First-principles data

AlTi2Ho (Cmcm)
functional: DFT (r2SCAN)
enthalpy of formation: -0.19 eV/atom

ScOBr (Pmmn), isolated sheet, 3-layer stack
functional: r2SCAN+D3(BJ)
energy of cleavage: 0.24 J/m^2

PtSnZrS6 (P3m1)
functional: r2SCAN+D3(BJ)
remark: without LO-TO splitting
highest Γ-point phonon frequency: 368 cm^-1

Ti2NpLiO8 (C2/m)
functional: r2SCAN shifted to the HSE06 gap
n_∞: 2.32
optical permittivity ε_opt: 5.36
optical constant n at 589 nm: 2.44
optical birefringence (λ → ∞): 0.130
birefringence (λ = 589 nm): 0.170
direct absorption edge (α = 1 μm⁻¹): 2.71 eV

Ti2MnFeRuCu (P4/nmm)
functional: DFT (r2SCAN)
average volume per atom: 13.6 A^3/atom

PdSi2P3 (Imm2)
functional: PBEsol+DMFT
max. long-lived d moment (PM state): 0.006 μ_B
maximum short-time (τ = 0) d-shell moment: 0.751 μ_B
QP mass enhancement: 1.024

TiPtSi (Pnma), (101) surface
functional: DFT (r2SCAN)
γ_surf: 2.29 J/m^2

Ge2AlTaO6 (R-3)
functional: r2SCAN+rVV10
unit-cell parameter a: 4.955 Å
c: 38.86 Å
mass per unit volume: 5.416 g cm⁻³
mean NN distance: 1.925 Å

Ba3AsS (P21/m)
functional: hybrid DFT (HSE06)
calculated electronic band gap: 0.00 eV

Sc5C (R-3m)
functional: MACE-MPA-0 (machine-learned potential)
incompressibility: 58 GPa

Mn8PoO16 (P-1)
functional: r2SCAN+U
average QTAIM atomic volume of Mn: 7.0 Å³
average QTAIM atomic volume of Po: 30.4 Å³
average QTAIM atomic volume of O: 12.0 Å³

PdKPSe4 (I4/mcm)
functional: r2SCAN+rVV10 shifted to the HSE06 gap
ordinary refractive index at 589 nm: 2.30
n (E ∥ c, λ = 589 nm): 3.05

Ba2GeTe3 (C2/c)
functional: r2SCAN+rVV10
closest Ge–Te contact distance: 2.74 Å
closest Ba–Te contact distance: 3.43 Å

V3Tl5Cl12 (P-62m)
functional: r2SCAN+U+rVV10
remark: metallic, and in good metals electrons carry most of the heat
Pugh's ratio B/G: 2.87
longitudinal sound velocity: 2.91 km/s
transverse speed of sound: 1.42 km/s
Debye-averaged speed of sound: 1.59 km/s
Θ_D: 159 K
minimum lattice thermal conductivity κ_min: 0.36 W/(m·K)

ZnBaPF (P4/nmm)
functional: DFT (r2SCAN)
calculated electronic band gap: 0.72 eV

rock-salt TaC (Fm-3m), at 300 K
functional: DFT (r2SCAN)
remark: metallic, and in good metals electrons carry most of the heat; the lattice part leaves out scattering by electrons, so may be too high
κ_el at room temperature from the Wiedemann–Franz relation: 38 W/(m·K)
lattice contribution to the thermal conductivity: 150 W/(m·K)
phonon thermal conductivity of the isotopically pure crystal: 150 W/(m·K)
lattice contribution to the thermal conductivity with 100 nm grains: 46 W/(m·K)
lattice thermal diffusivity: 54 mm²/s
volumetric heat capacity at constant volume: 2.77 MJ/(m³ K)
specific-heat-weighted anharmonic phonon linewidth in percent of frequency: 0.31
observed: thermal conductivity = 22.2 W/(m K) (cubic)

Mg2Ge2SbP3 (C2)
functional: hybrid DFT (HSE06)
enthalpy of formation: -0.29 eV/atom

amorphous In–As–Se (5 at.% In, 32 at.% As and 63 at.% Se)
functional: r2SCAN+rVV10
remark: a learned potential made the glass; this method failed its lab check; its conductivities tend to be low
AF thermal conductivity at 600 K: 0.154 W/(m·K)

AlZnAsSe (P-3m1)
functional: HSE06 with spin-orbit coupling where it matters, averaged at 300 K, over all directions
average effective mass of holes with the HSE06 hybrid functional: 0.43 m0

Mo4InK5O16 (C2/c)
functional: DFT (r2SCAN)
hole eff. mass (8° from c): 24 m0

GaYF6 (Fm-3m), +2% (001) biaxial strain
functional: DD-r2SCANH
calculated minimum direct energy gap: 12.83 eV

GaZnPt2Ba (I-4m2)
functional: DFT (r2SCAN)
enthalpy of formation: -0.78 eV/atom

HfLi2F6 (P-31m), S(F), under the most favorable growth conditions for the defect
functional: r2SCAN with HSE06 band edges
remark: further charges may be stable
E_f(q = +3, E_F = E_VBM): -7.17 eV
E_f(q = +2, E_F = E_VBM): -4.33 eV
E_f(q = +1, E_F = E_VBM): -1.12 eV
E_f(q = 0, E_F = E_VBM): 2.96 eV
E_f(q = -1, E_F = E_VBM): 8.17 eV

LaPt2Ga2 (I4/mmm)
functional: DFT (r2SCAN)
width of the energy range where the principal components of Re ε differ in sign: 0.00 eV
absorptive part ε_2 of the interband dielectric function averaged from 800 to 2500 nm: 29